Calculated properties

According to derived from r²SCAN and from the RPA on formation and cohesion (on r²SCAN's orbitals), Ca3GeN3 [R-3, rhombohedral] has a RPA–DFT formation energy discrepancy of 0.097 eV per atom.